{"formula": "La2BiF11", "sg": "Ibam", "xc": "r2SCAN meta-GGA", "remark": "has imaginary modes; without LO-TO splitting", "highest phonon wavenumber at q = 0 (without LO–TO splitting) [cm⁻¹]": 566}
{"formula": "CrPb2O4", "sg": "I4/mmm", "case": "in the unit cell of Ba2CrO4", "xc": "r2SCAN meta-GGA", "remark": "without LO-TO splitting", "highest phonon wavenumber at q = 0 (without LO–TO splitting) [cm⁻¹]": 480}
{"formula": "Na2GeI4", "sg": "I4/mmm", "xc": "DFT (PBEsol)", "remark": "without LO-TO splitting", "highest phonon wavenumber at q = 0 (without LO–TO splitting) [cm⁻¹]": 149}
{"formula": "Pb3S2Te", "sg": "P-3m1", "xc": "DFT (PBEsol)", "remark": "without LO-TO splitting", "highest phonon wavenumber at q = 0 (without LO–TO splitting) [cm⁻¹]": 219}
{"formula": "Hg3CdS4", "sg": "R3m", "case": "external pressure of 0.5 GPa", "xc": "PET-MAD-S 1.6 (machine-learned potential)", "remark": "without LO-TO splitting", "highest phonon wavenumber at q = 0 (without LO–TO splitting) [cm⁻¹]": 289}
{"formula": "Al3PtLa2", "sg": "R-3m", "case": "external pressure of 2 GPa", "xc": "optB88-vdW", "remark": "without LO-TO splitting", "highest phonon wavenumber at q = 0 (without LO–TO splitting) [cm⁻¹]": 290}
{"formula": "SnCuHf", "sg": "P6_3/mmc", "xc": "PET-OMat-S (machine-learned potential)", "remark": "without LO-TO splitting", "highest phonon wavenumber at q = 0 (without LO–TO splitting) [cm⁻¹]": 204}
{"formula": "InZnF5", "sg": "C2/c", "xc": "r2SCAN meta-GGA", "remark": "without LO-TO splitting", "highest phonon wavenumber at q = 0 (without LO–TO splitting) [cm⁻¹]": 596}